Computed values

monoclinic Cs<sub>2</sub>Pb<sub>2</sub>PaS<sub>6</sub> (C2/m) by r2SCAN+rVV10 => unscreened plasma energy of free electrons 1.75 eV, least unscreened plasma energy over polarisations 0.24 eV, lowest plasmon 9.03 eV, sunlight absorbed by an opaque piece 79 %, daylight through a 10 nm film 82 %, width of hyperbolic range 0.49 eV
monoclinic MgNi<sub>6</sub>In<sub>5</sub> (C2/m) by HSE => density of states within about 0.4 eV of the Fermi level 0.348 states/eV per atom